First-principles data

At the r2SCAN+rVV10 level, Zr5S9F2 (Cm) shows a total spin moment per formula unit of 0.00 μB.
At the r2SCAN level, LuTaN2 (Fm-3m) shows a total spin moment per formula unit of 0.00 μB.
According to HSE06, LaOSe (Cmce) has a total spin moment per formula unit of 0.00 μB.
At the r2SCAN+rVV10 level, Al2Ge2O7 (P-31m) shows a total spin moment per formula unit of 0.00 μB.
At the PBEsol level, L12 CrPt3 (Pm-3m) shows a total spin moment per formula unit of 2.62 μB.
According to r2SCAN, AgZrTiS4 (Imm2) has a total spin moment per formula unit of 0.90 μB.
According to PBE, Ta2MnCo4Ir (P4/mmm) has a total spin moment per formula unit of 0.00 μB.
At the LDA level, Zr6Al4N3 (Cmcm) shows a total spin moment per formula unit of 0.00 μB.
According to HSE06, Li2AuF5 (I4/mcm) has a total spin moment per formula unit of 0.00 μB.
According to RPBE, gadolinium cuprate (I4/mmm) (remark: in its own antiferromagnetic order) has a total spin moment per formula unit of 0.00 μB.
According to r2SCAN, Cd2AuScTe4 (R3m) has a total spin moment per formula unit of 0.00 μB.
According to r2SCAN, TlFeGeO4 (P213) has a total spin moment per formula unit of 0.00 μB.